{"formula": "Gd2CoGe2", "sg": "C2/m", "xc": "r2SCAN", "crystal density [g/cm³]": 8.44, "decomposition energy ΔEd (compound minus competing phases) [meV atom⁻¹]": 1, "cohesion energy [eV/atom]": 4.84, "Fermi-level density of states [per eV per atom]": 0.42}